{"formula": "hexagonal BaPdAs", "sg": "P6_3/mmc", "case": "(10-11) slab", "xc": "r²SCAN+rVV10", "E_vac − EF [eV]": 3.0}
{"formula": "IrGa2", "sg": "Fm-3m", "case": "(111) surface", "xc": "DFT (r2SCAN)", "E_vac − EF [eV]": 4.5}
{"formula": "trigonal Ni2Ga2Ge", "sg": "P-3m1", "case": "(0001) slab, spin polarisation off", "xc": "DFT (r2SCAN)", "E_vac − EF [eV]": 5.1}